Formula; Symmetry; Case; Method; Remark; Result
Li2BeF4; R-3; -; r2SCAN; -; "Li-projected ⟨ω_ph⟩ 438 cm⁻¹; Be-projected ⟨ω_ph⟩ 715 cm⁻¹; F-projected ⟨ω_ph⟩ 303 cm⁻¹"
Fd-3m Si(110) on F-43m BeTe(110); -; -; r2SCAN+rVV10 with dielectric-dependent hybrid r2SCAN band edges; this method missed its lab check; CBO (film − the substrate) -1.19 eV
C8H6BrN3O2; P-1, no. 2; (001) plane strained biaxially by -2.4%; r2SCAN+D3(BJ); doubtful; hole effective mass m_h* harmonically averaged over directions 3.067 mₑ
SnSi2O6(11-1) slab; C2/c, no. 15; terminated by O over Si, from the bulk band edges; HSE06; -; surface ionisation energy 9.68 eV